MgZnHg4S2Se4 in Cm by DFT-HSE06 → average Mg-site bond length (4 nearest neighbors) 2.513 angstrom
Mg6Se4TeS in Cm by DFT-r2SCAN → average Mg-site bond length (4 nearest neighbors) 2.594 angstrom